Calculated properties

Crystal; Symmetry; Theory; Remark; Result
hexagonal perovskite Ba₅Ta₄O₁₅; -; DFT-HSE06; -; "optical dielectric constant 4.17; min ω_opt(Γ) 62 cm^-1; highest zone-centre vibrational frequency including the LO shift 882 cm^-1"
silver palladium zirconium fluoride (AgPdZr₂F₁₁); C2/m, no. 12; r²SCAN and HSE06; has imaginary modes; "optical dielectric constant 2.38; ionic permittivity 7.09; optical index n 1.54; birefringence Δn 0.028; normal-incidence reflectance below the band gap 0.046; optical polarizability 17.5 Å³ per formula unit"
barium lanthanum aluminum oxide (BaLaAlO₄); P2₁2₁2₁, no. 19; DFT-HSE06; -; "optical dielectric constant 3.64; optical index n 1.91; birefringence Δn 0.044; normal-incidence reflectance below the band gap 0.098; optical polarizability 11.7 Å³ per formula unit"
ZnCrTeO₆; P3̄1c, no. 163; DFT-HSE06; -; "optical dielectric constant 4.79; optical index n 2.19; birefringence Δn 0.345; normal-incidence reflectance below the band gap 0.139; optical polarizability 13.0 Å³ per formula unit"